DFT results

Si-site Al in 8H-SiC [P6_3mc, no. 186] was studied in the study of a defect in DD-RSH-CAM (in r2SCAN's lattice), where its defect's acceptor level by DD-RSH-CAM, above the valence-band top equals 0.73 eV and its defect's deepest level by DD-RSH-CAM, from the nearer band edge equals 0.73 eV.